Simulation summary

Q: What does r²SCAN+rVV10 shifted to the HSE06 gap give for F2 O5 Sb4 (P2_1/c)?
A: The long-wavelength limit of the optical refractive index n_∞ is 2.00, the electronic contribution to the dielectric constant is 4.00, the n at 589 nm is 2.07, the long-wavelength birefringence is 0.102, the 589 nm birefringence is 0.120 and the Abbe number is 21.

Task: estimate the PBE0 result for a substitutional Mg impurity at the Zr site adjacent to a substitutional Y impurity at the Zr site in baddeleyite (ZrO2) (remark: the host may rearrange around Mg_Zr–Y_Zr(+2); the host may rearrange around Mg_Zr(+1); the host may rearrange around Y_Zr(+1)).
Answer: binding energy of the complex ((Mg_Zr-Y_Zr)^{2+} from Mg_Zr^{+} + Y_Zr^{+}, energy released on pairing) 0.81 eV

Q: What does MS2 give for MgHfO3 (P4mm)?
A: The formation energy is -3.01 eV per atom.

Task: estimate the r²SCAN result for Cl2 F5 Fr3 Hg2 (I4/mmm).
Answer: r2SCAN band gap before spin-orbit correction 1.90 eV

Task: estimate the r²SCAN+SOC result for a neutral Ta monovacancy (site 2 of 2) in HfTa3C4 (hafnium tantalum carbide) (I4/mmm) (32-atom supercell, elemental reference states) (remark: doubtful: it includes the strain energy of another functional's geometry).
Answer: E_form 4.68 eV

Task: estimate the r²SCAN with spin–orbit coupling result for n-type carriers in BeP2 (beryllium phosphide) (C2/c) (remark: The undoped crystal's own electrons and holes change the coefficient by 10 μV/K or more up to 10¹⁸ per cm³ at 900 K, and the second set's often at heavier doping and lower temperature too. Those values hang on the gap, and on giving electrons and holes the same relaxation time. r2SCAN usually makes a gap too narrow. HSE06 gives these bands a gap of 1.53 eV).
Answer: thermoelectric power at 600 K and a carrier density of 1e+18 cm⁻³ -631 uV/K, thermoelectric power at 600 K and a carrier density of 1e+19 cm⁻³ -434 uV/K, thermoelectric power at 600 K and a carrier density of 1e+20 cm⁻³ -242 uV/K and thermoelectric power at 600 K and a carrier density of 1e+21 cm⁻³ -95 uV/K

Q: What does r²SCAN+rVV10 with HSE06 band edges give for the Pnma InSbS3 (001)/P2_12_12_1 BaSiO3 (001) heterointerface?
A: The E_v(InSbS3) - E_v(BaSiO3) is 1.25 eV and the E_c(InSbS3) - E_c(BaSiO3) is -3.06 eV.

Task: estimate the r²SCAN result for intermetallic BaAg2Au3 (Cmcm).
Answer: calculated band gap 0.00 eV

Task: estimate the MACE-MPA-0 (machine-learned potential) result for intermetallic HfTiMnIr (P4mm).
Answer: shear modulus (VRH average) 77.59 GPa, polycrystalline Young's modulus (Hill) 202.2 GPa, C11 279.4 GPa, C12 105.5 GPa, C13 123.5 GPa and C33 277.1 GPa

Task: estimate the LDA result for MoSi2-type Au2Al (101) (I4/mmm) (d_slab = 15.6 Å) (remark: doubtful: it includes the strain energy of another functional's geometry).
Answer: surface formation energy 1.49 J m⁻²

Task: estimate the r²SCAN result for PdPt3Si4 (palladium platinum silicide) (P-1).
Answer: maximum distance from Pt to its first-shell neighbors 2.948 Å

Q: What does r²SCAN+rVV10 give for Rb4LaCe3S8 (R-3m)?
A: The energy above hull (E_hull) is 0.0 meV per atom, the cohesive energy is 4.97 eV per atom and the volumetric mass density is 4.03 g/cm3.

Q: What does r²SCAN+rVV10 give for K3AuBr2 (potassium gold bromide) (I4/mmm)?
A: The formation energy is -1.36 eV per atom.

Task: estimate the LDA (VWN) result for CsKCdS2 (P3m1).
Answer: hole effective mass m_h* harmonically averaged over directions 2.128 m₀

Task: estimate the r²SCAN result for RaCaScSbO6 (F-43m).
Answer: CBM effective mass 0.57 m₀

Task: estimate the PBEsol+DMFT result for C1 Cr2 Sc2 Si2 (C2/m).
Answer: max. long-lived d moment (PM state) 0.149 Bohr magnetons, largest instantaneous d-shell magnetic moment 1.897 Bohr magnetons and effective mass enhancement 1.172